compound & space group & theory & result \\
\hline
KSbCl4 & Ama2 & r2SCAN+rVV10 & ΔHf -1.5 eV atom⁻¹ \\
La9Co2N9 & I4/mmm, tetragonal & r²SCAN & volumetric mass density 6.87 g/cc; cohesion energy 5.73 eV atom⁻¹; electronic DOS g(EF) 0.30 per eV per atom \\
BaPb2Bi & P4/mmm, tetragonal & r²SCAN & volumetric mass density 9.35 g/cc; ΔE vs. competing phases 53 meV per atom; cohesion energy 2.99 eV atom⁻¹; electronic DOS g(EF) 0.63 per eV per atom \\
Na2BH4 & P2_1/m, monoclinic & r²SCAN & volumetric mass density 1.02 g/cc; cohesion energy 2.80 eV atom⁻¹; electronic DOS g(EF) 0.096 per eV per atom \\